| Formula | Symmetry | Case | experiment | Method | Remark | Result |
|---|---|---|---|---|---|---|
| zircon (ZrSiO<sub>4</sub>) | - | temperature: 300 | thermal conductivity = 4.05 W/(m K) (zircon, single crystal, along c, 311 K, natural mineral, high vacuum apparatus) | DFT-r2SCAN | - | c-axis lattice thermal conductivity at 300 K from the Boltzmann transport equation with r2SCAN 23.76 W m-1 K-1 |
| ordered Mg<sub>0.125</sub>Zn<sub>0.875</sub>O | No. 8 | - | - | DFT-r2SCAN | - | electronic part of the relative permittivity at the r²SCAN level 4.06 |
| C<sub>8</sub>H<sub>12</sub>N<sub>2</sub>O<sub>4</sub>S<sub>2</sub>Zn | No. 4 | - | - | r2SCAN+rVV10 | - | bandgap pressure coefficient α<sub>P</sub> -58.1 meV/GPa; computed dE_g/d ln V 1.07 eV; computed hydrostatic deformation potential of the lowest direct gap (dE/d ln V) 1.19 eV; hydrostatic bulk modulus 18.5 GPa |
| BaBi2O6 | Fddd | - | - | r2SCAN+SOC | - | S (undoped, τ ∝ 1/DOS, 900 K) -905 μV K⁻¹ |
| AlMn<sub>2</sub>Nd<sub>2</sub>GeSi<sub>2</sub> | No. 38 | - | - | DFT-r2SCAN | 4f moments left out | magnetic moment 0.00 μB per atom |
| barium zirconate | No. 167 | oxygen self-interstitial | - | r2SCAN with HSE06 band edges | further charges may be stable | ZPL for capture of a valence-band hole (initial charge state -2) 2.40 eV; relaxation energy for hole capture in charge state -2 1.35 eV; vertical emission energy for radiative hole capture by the -2 state 1.05 eV; emission linewidth at 300 K for hole capture by the -2 charge state 0.68 eV |
| CeO<sub>2</sub>(111)/Bi<sub>2</sub>Te<sub>3</sub>(0001) junction | - | - | - | r2SCAN+rVV10 | - | work of interfacial separation 0.301 J/m^2; closest atomic contact across the interface 3.09 angstrom; interfacial dipole -0.00557 eV |
| Sn<sub>7</sub>MoMg<sub>8</sub>Sb<sub>15</sub>I | No. 1 | - | - | r2SCAN+rVV10 | - | K<sub>0</sub> 38 GPa |